Simulation summary

crystal & symmetry & functional & result \\
\hline
Sb₂SO₆ & C2/c, #15 & r2SCAN+D3(BJ) & volume of the unit cell (Z = 4) 496.1 Å³; volume per atom 13.78 Å³ \\
ZrSi₃ & I4/mmm, #139 & r2SCAN meta-GGA & cell volume V (32 atoms) 503.4 Å³ \\
AuLiZn₂ & Fm3̄m, #225 & DFT (PBE) & volume of the conventional unit cell 242.0 Å³; number of formula units Z 4 \\
PbLa₃As₃S & P6̄m2, #187 & DFT (PBEsol) & unit-cell volume (8 atoms) 260.5 Å³ \\
ScB₃N₄ & P3m1, #156 & PET-MAD-S 1.6 (machine-learned potential) & unit cell volume 62.07 Å³; number of atoms in the cell 8 \\
Na3TaSSe3 & R3m & r2SCAN meta-GGA & unit-cell volume (hexagonal axes) 1057 Å³; number of atoms in the cell 24; volume per atom 44.05 Å³ \\
SrLaVMoO₆ & P2₁, #4 & r2SCAN meta-GGA & volume of the unit cell 246.2 Å³; number of formula units Z 2 \\
CeRuGe & P4/nmm & r2SCAN meta-GGA & unit cell volume 126.4 Å³; number of formula units Z 2; volume per atom 21.06 Å³ \\
ordered Rb₀.₅K₁.₅Se & P4̄m2, #115 & DFT-LDA & unit cell volume (6 atoms) 212.7 Å³; volume per atom 35.46 Å³ \\
chalcopyrite CuAlSe₂ & - & DFT (PBEsol) & unit-cell volume (Z = 4) 341.4 Å³; volume per atom 21.34 Å³ \\
LaBiO2Br2 & P4mm & SevenNet-l3i5+D3(BJ) (machine-learned potential) & cell volume (6 atoms) 124.8 Å³ \\
Sn3Te4 & R-3m & r2SCAN+rVV10 & unit cell volume (hexagonal axes, Z = 3) 673.5 Å³ \\
InF₃ & R3̄c, #167 & HSE06 hybrid DFT & unit-cell volume (hexagonal axes, 24 atoms) 393.8 Å³ \\
Na₂BiRuO₆ & R3̄, #148 & r2SCAN meta-GGA & cell volume (hexagonal axes, 60 atoms) 791.4 Å³ \\
InGa₂Al & Pmmm, #47 & r2SCAN meta-GGA & volume of the unit cell 78.94 Å³; number of formula units Z 1; volume per atom 19.74 Å³ \\
Hf₂ZrS₄Se₂ & C2, #5 & r2SCAN+D3(BJ) & unit cell volume 424.3 Å³; number of formula units Z 2 \\